| crystal | symmetry | system | method | result |
|---|---|---|---|---|
| Cu3Sn | P63/mmc | +3% biaxial strain in the (11-20) plane | HISS | lowest Γ-point phonon frequency excluding acoustic modes (imaginary reported as negative) 82.03 1/cm |
| Gd2SiO5 | C2/c | - | DFT (r2SCAN) | K/μ 1.50; speed of longitudinal sound waves 5.07 km/s; shear sound velocity 3.01 km/s; mean sound velocity v_m 3.34 km/s; Debye temp. 413 K; glass limit of κ_lat 1.1 W/(m·K) |